DFT results

DFT-r2SCAN run on ScOCl [#129] finished: calculated lowest direct bandgap = 4.629 eV